First-principles data

Calculations on the (10-10) surface of LiAlC [P63mc] with r²SCAN yield a γ_surf of 1.0 J m-2.
Calculations on hexagonal antiperovskite Ba3SbN [P63/mmc] with r2SCAN+rVV10 yield an energy offset between the first and second valence bands of 0.15 eV.
With r²SCAN, we obtain for the (1 1 0) surface of cubic double perovskite Ba2YMoO6 a vacuum work function of 3.3 eV.
Calculations on Pt9Zn2Sb [P4/mmm] with r²SCAN yield a number of 5d electrons per platinum atom in filled states of 9.0, a band center ε_5d − EF of occupied Pt states of -3.36 eV, a number of 3d electrons per zinc atom in filled states of 10, a band center ε_3d − EF of occupied Zn states of -7.05 eV, a number of 5s electrons per antimony atom in filled states of 1.7 and a band center ε_5s − EF of occupied Sb states of -9.91 eV.
Calculations on Ti2NiIrCu2Ga2 [P-4m2] with r²SCAN yield a volume-normalized absorption cross section of a small nanosphere in water (400–700 nm) of 11 μm²/μm³ and a volume-normalized absorption cross section of a small nanosphere in water (700–1350 nm) of 4.5 μm²/μm³.
Calculations on RbPSeS2 [Immm] with r2SCAN+rVV10 yield a specific isochoric heat capacity cv at T = 298 K of 0.427 J/g·K.
Calculations on Zr2InAs [R3m] with r²SCAN yield a lowest Γ-point phonon frequency excluding acoustic modes (imaginary reported as negative) of 78.67 cm-1.
Calculations on CaLaGa3OS6 [P21] with r²SCAN yield an average QTAIM charge of Ca of 1.59 e, an average QTAIM charge of La of 2.04 e, an average QTAIM charge of Ga of 1.42 e, an average QTAIM charge of O of -1.35 e and an average QTAIM charge of S of -1.09 e.
With r2SCAN+U+rVV10, we obtain for TlPbMnCl6 [P1] an E above hull of 61 meV/atom, a mass density of 4.94 g/cm3 and an E_form (SOC) of -1.221 eV/atom.
With r²SCAN, we obtain for Sr2RhCu3Sn4 [P-4m2] an average Bader volume per Sr atom of 19.4 Å3, an average Bader volume per Rh atom of 23.5 Å3, an average Bader volume per Cu atom of 18.4 Å3 and an average Bader volume per Sn atom of 26.2 Å3.
With SOGGA, we obtain for AlB2 [P6/mmm] a volume per atom of 8 Å3/atom.
Calculations on NdAgAs2 [Pnma] with r²SCAN yield an average interband dielectric loss factor ε″ over the 800–2500 nm band of 13.